| compound | symmetry | system | theory | remark | result |
|---|---|---|---|---|---|
| wurtzite AlN | P63mc | Zn on Al's site next to a vacancy of Al | hybrid DFT (HSE06) | Zn_Al–v_Al can rearrange into a lower defect; another spin is within 0.1 eV | total magnetization for charge state q = 0 2 Bohr magnetons; total magnetization for charge state q = -1 3 Bohr magnetons |
| ZB indium phosphide | - | complex of a selenium substitutional on phosphorus and a vacant indium site | hybrid DFT (HSE06) | Se_P–v_In can rearrange into a lower defect | total magnetization for charge state q = -1 1 Bohr magnetons; total magnetization for charge state q = -2 0 Bohr magnetons |
| sinoite (disilicon dinitride oxide) | - | complex of a carbon substitutional on nitrogen and a carbon substitutional on nitrogen | hybrid DFT (HSE06) | - | total magnetization for charge state q = +2 0 Bohr magnetons; total magnetization for charge state q = 0 2 Bohr magnetons; total magnetization for charge state q = -1 1 Bohr magnetons; total magnetization for charge state q = -2 0 Bohr magnetons |
| HfO2 | Pca21 | N on O's site next to N on O's site | hybrid DFT (HSE06) | - | total magnetization for charge state q = +3 1 Bohr magnetons; total magnetization for charge state q = +1 1 Bohr magnetons; total magnetization for charge state q = -2 0 Bohr magnetons |
| alpha-alumina | - | nitrogen substitutional on oxygen | hybrid DFT (HSE06) | N_O(+4) may not be converged | total magnetization for charge state q = +4 1 Bohr magnetons |
| α-gallium nitride | - | lithium substitutional on gallium | hybrid DFT (HSE06) | another spin is within 0.1 eV | total magnetization for charge state q = +1 3 Bohr magnetons |
| IGZO | #10 | complex of a fluorine substitutional on oxygen and a tungsten substitutional on indium, alloy with ordered site occupancy | hybrid DFT (HSE06) | - | total magnetization for charge state q = +3 1 Bohr magnetons; total magnetization for charge state q = +2 2 Bohr magnetons |
| rutile GeO2 | P42/mnm | F on O's site next to a vacancy of Ge | hybrid DFT (HSE06) | F_O–v_Ge can rearrange into a lower defect | total magnetization for charge state q = -2 1 Bohr magnetons; total magnetization for charge state q = -3 0 Bohr magnetons |
| ZrSiO4 | I41/amd | F on O's site next to Y on Zr's site | hybrid DFT (HSE06) | - | total magnetization for charge state q = +1 1 Bohr magnetons; total magnetization for charge state q = 0 0 Bohr magnetons |
| diamond-cubic germanium | #227 | complex of a substitutional indium dopant and a substitutional sulfur dopant | hybrid DFT (HSE06) | - | total magnetization for charge state q = +1 0 Bohr magnetons; total magnetization for charge state q = 0 1 Bohr magnetons |
| cubic Y2O3 | Ia-3 | Y vacancy | hybrid DFT (HSE06) | - | total magnetization for charge state q = 0 1 Bohr magnetons; total magnetization for charge state q = -3 0 Bohr magnetons |
| cubic calcium fluoride | - | native fluorine interstitial | hybrid DFT (HSE06) | the host may rearrange around F_i(+1); another spin is within 0.1 eV | total magnetization for charge state q = +1 0 Bohr magnetons |
| bixbyite indium oxide | - | complex of a carbon substitutional on oxygen and a tin substitutional on indium | hybrid DFT (HSE06) | C_O–Sn_In(+5) may not be converged | total magnetization for charge state q = +5 0 Bohr magnetons |
| zinc-blende ZnSe | #216 | complex of a lithium substitutional on zinc and a nitrogen substitutional on selenium | hybrid DFT (HSE06) | the host may rearrange around Li_Zn–N_Se(+1) | total magnetization for charge state q = +1 1 Bohr magnetons |
| β-gallium oxide | - | complex of a calcium substitutional on gallium and a native gallium interstitial | hybrid DFT (HSE06) | - | total magnetization for charge state q = +2 0 Bohr magnetons; total magnetization for charge state q = 0 0 Bohr magnetons |
| quartz (silica) | #154 | complex of a boron substitutional on silicon and fluorine in an interstitial position | hybrid DFT (HSE06) | B_Si–F_i can rearrange into a lower defect | total magnetization for charge state q = -1 1 Bohr magnetons |